Task: estimate the DFT-HSE06 result for rhombohedral O14 Sn1 Ti3 Y4 (R-3m).
Answer: unit cell volume (hexagonal axes) 783.4 Å³ and number of formula units Z 3

Q: What does DFT-r2SCAN give for orthorhombic Ag6 Sn1 Zn1 (Pmm2)?
A: The unit cell volume is 141.2 Å³, the number of formula units Z is 1 and the volume per atom is 17.65 Å³.

Q: What does DFT-PBE give for hexagonal WN (P-6m2)?
A: The conventional cell volume is 20.63 Å³ and the number of formula units Z is 1.

Q: What does r²SCAN+rVV10 give for Ta10Sb5As2Te (Pm)?
A: The unit-cell volume (18 atoms) is 362.7 Å³.

Q: What does SevenNet-l3i5 (machine-learned potential) give for trigonal N6 Ti1 Zr5 (P-3m1)?
A: The volume of the unit cell (Z = 1) is 142.2 Å³.

Q: What does DFT-r2SCAN give for orthorhombic Ba2 Mg1 S3 (Immm)?
A: The conventional cell volume is 334.9 Å³ and the number of atoms in the cell is 12.

Task: estimate the DFT-PBEsol result for cubic Na2 O1 (Fm-3m).
Answer: unit cell volume (Z = 4) 169.0 Å³ and volume per atom 14.09 Å³

Q: What does DFT-r2SCAN give for HfZr2C3 (P-3m1)?
A: The unit cell volume is 77.28 Å³ and the number of atoms in the cell is 6.

Task: estimate the r²SCAN0 result for monoclinic Al1 Cs24 O24 Pr7 (Cm).
Answer: cell volume (112 atoms) 3083 Å³

Task: estimate the PBE+D3(BJ) result for PbSrGe2O6 (P4/mmm).
Answer: conventional cell volume (10 atoms) 116.8 Å³

Q: What does DFT-HSE06 give for andalusite-type Al2GeO5?
A: The unit cell volume is 361.6 Å³, the number of atoms in the cell is 32 and the volume per atom is 11.30 Å³.

Q: What does DFT (LDA) give for IrNiSn4 (P4/mmm)?
A: The unit cell volume is 120.6 Å³ and the number of atoms in the cell is 6.

Q: What does DFT-r2SCAN give for La5Y2Sc (Pbam)?
A: The unit cell volume (Z = 2) is 566.1 Å³ and the volume per atom is 35.38 Å³.

Q: What does DFT (LDA) give for monoclinic InSe?
A: The unit cell volume is 197.4 Å³ and the number of formula units Z is 4.

Task: estimate the DFT-HSE06 result for tetragonal Co1 Nb1 Pt1 Si2 (I-4m2).
Answer: volume of the conventional unit cell (10 atoms) 138.0 Å³ and volume per atom 13.80 Å³

Task: estimate the DFT-HSE06 result for natrite (Na2CO3).
Answer: unit-cell volume (Z = 4) 277.7 Å³

Task: estimate the PBE+D3(BJ) result for tetradymite-type Bi2Te2Se.
Answer: volume of the conventional unit cell (hexagonal axes) 475.8 Å³ and number of atoms in the cell 15

Q: What does DFT-r2SCAN give for rhombohedral Bi1 O6 Pb2 Sc1 (R-3)?
A: The unit-cell volume (hexagonal axes, 30 atoms) is 425.8 Å³.

Task: estimate the DFT-r2SCAN result for rhombohedral Hg7 S1 Te6 (R-3m).
Answer: cell volume V (hexagonal axes, Z = 3) 1142 Å³

Task: estimate the r²SCAN+rVV10 result for monoclinic Cl2 Gd1 (P2/c).
Answer: unit cell volume (Z = 2) 157.9 Å³

Task: estimate the MACE-MPA-0 (machine-learned potential) result for orthorhombic Ta1 W1 (Cmmm).
Answer: cell volume 67.95 Å³ and number of atoms in the cell 4

Q: What does r²SCAN+SOC give for orthorhombic Rh5 Zn1 (Cmmm)?
A: The unit cell volume is 164.5 Å³ and the number of atoms in the cell is 12.

Task: estimate the vdW-DF3-opt2 result for orthorhombic Br1 O1 Ti1 (Pmmn).
Answer: volume of the unit cell (Z = 2) 106.6 Å³

Task: estimate the DFT (LDA) result for cubic Cd1 Cu1 Pd2 (Fm-3m).
Answer: cell volume (Z = 4) 228.7 Å³ and volume per atom 14.29 Å³

Task: estimate the DFT-PBEsol result for trigonal Ga3 Pt1 Sc2 (P3m1).
Answer: volume of the conventional unit cell (6 atoms) 104.3 Å³ and volume per atom 17.39 Å³

Task: estimate the DFT-PBEsol result for trigonal Hf3 Nb1 Zn8 (P3m1).
Answer: cell volume V 185.5 Å³ and number of atoms in the cell 12

Q: What does r²SCAN+D3(BJ) give for trigonal Ga1 In3 Se2 Te2 (P3m1)?
A: The unit cell volume is 251.4 Å³, the number of atoms in the cell is 8 and the volume per atom is 31.42 Å³.

Q: What does DFT-PBEsol give for rhombohedral Fe1 Se1 (R-3m)?
A: The cell volume (hexagonal axes, Z = 3) is 93.45 Å³.

Task: estimate the r²SCAN+rVV10 result for triclinic In2 S4 Sc1 (P1).
Answer: unit cell volume 321.0 Å³ and number of atoms in the cell 14

Q: What does PET-MAD-S 1.6+D3(BJ) (machine-learned potential) give for wurtzite SiC?
A: The unit cell volume (4 atoms) is 41.04 Å³ and the volume per atom is 10.26 Å³.

Task: estimate the MACE-MPA-0+D3(BJ) (machine-learned potential) result for CdGePSb (C2).
Answer: cell volume V (16 atoms) 420.6 Å³ and volume per atom 26.28 Å³

Task: estimate the DFT-r2SCAN result for BaAg2SiSe2Te2 (Fmm2).
Answer: unit cell volume 936.9 Å³ and number of formula units Z 4